Y6ZrO12 (R-3, No. 148) by r²SCAN (remark: may be too low, without LO-TO splitting) => highest lattice vibrational frequency 702 cm-1
SrNb8O14 (Pbam) by r²SCAN => highest lattice vibrational frequency 760 cm-1, highest longitudinal-optic mode frequency at the Brillouin zone centre 760 cm-1, ⟨ωph⟩ 350 cm-1, Debye characteristic temperature from the first moment of the phonon spectrum 671 K, width of the largest phonon bandgap 22 cm-1, ZPVE 65.0 meV/atom
Co2AlO4 (Imma) by r2SCAN+U => highest lattice vibrational frequency 749 cm-1, ⟨ωph⟩ 443 cm-1, Debye characteristic temperature from the first moment of the phonon spectrum 849 K, width of the largest phonon bandgap 0 cm-1, ZPVE 82.3 meV/atom, specific heat at constant volume at 298 K 0.572 J/g·K
Ba2Sc2O5 (Pnma, No. 62) by r²SCAN => highest lattice vibrational frequency 735 cm-1, highest longitudinal-optic mode frequency at the Brillouin zone centre 735 cm-1, ⟨ωph⟩ 285 cm-1, Debye characteristic temperature from the first moment of the phonon spectrum 547 K, width of the largest phonon bandgap 10 cm-1, ZPVE 53.0 meV/atom
rhombohedral HoOF by r²SCAN => highest lattice vibrational frequency 589 cm-1, highest longitudinal-optic mode frequency at the Brillouin zone centre 589 cm-1, ⟨ωph⟩ 295 cm-1, Debye characteristic temperature from the first moment of the phonon spectrum 565 K, width of the largest phonon bandgap 0 cm-1, ZPVE 54.8 meV/atom
Sr3Y(BO3)3 (R-3, No. 148) by r²SCAN => highest lattice vibrational frequency 1355 cm-1, highest longitudinal-optic mode frequency at the Brillouin zone centre 1355 cm-1, ⟨ωph⟩ 462 cm-1, Debye characteristic temperature from the first moment of the phonon spectrum 886 K, width of the largest phonon bandgap 250 cm-1, ZPVE 85.9 meV/atom
MnSn2(BO3)2 (C2/m, No. 12) by r2SCAN+U+rVV10 => highest lattice vibrational frequency 1389 cm-1, highest longitudinal-optic mode frequency at the Brillouin zone centre 1389 cm-1, ⟨ωph⟩ 456 cm-1, Debye characteristic temperature from the first moment of the phonon spectrum 875 K, width of the largest phonon bandgap 226 cm-1, ZPVE 84.8 meV/atom
TiSi (Cmcm, No. 63) by r²SCAN => highest lattice vibrational frequency 475 cm-1, ⟨ωph⟩ 296 cm-1, Debye characteristic temperature from the first moment of the phonon spectrum 568 K, width of the largest phonon bandgap 25 cm-1, ZPVE 55.1 meV/atom, specific heat at constant volume at 298 K 0.549 J/g·K
Y3HfN4 (Cmmm) by r²SCAN => highest lattice vibrational frequency 600 cm-1, ⟨ωph⟩ 310 cm-1, Debye characteristic temperature from the first moment of the phonon spectrum 596 K, width of the largest phonon bandgap 23 cm-1, ZPVE 57.7 meV/atom, specific heat at constant volume at 298 K 0.324 J/g·K
ordered SnSe0.5S0.5 (Pmn2_1, No. 31) by r2SCAN+rVV10 => highest lattice vibrational frequency 295 cm-1, highest longitudinal-optic mode frequency at the Brillouin zone centre 295 cm-1, ⟨ωph⟩ 128 cm-1, Debye characteristic temperature from the first moment of the phonon spectrum 245 K, width of the largest phonon bandgap 11 cm-1, ZPVE 23.8 meV/atom
rhombohedral PrAlO3 by r²SCAN => highest lattice vibrational frequency 770 cm-1, ⟨ωph⟩ 384 cm-1, Debye characteristic temperature from the first moment of the phonon spectrum 737 K, width of the largest phonon bandgap 7 cm-1, ZPVE 71.4 meV/atom, specific heat at constant volume at 298 K 0.427 J/g·K
CaScRuO6 (P-31c, No. 163) by r²SCAN (remark: may be too low, without LO-TO splitting) => highest lattice vibrational frequency 723 cm-1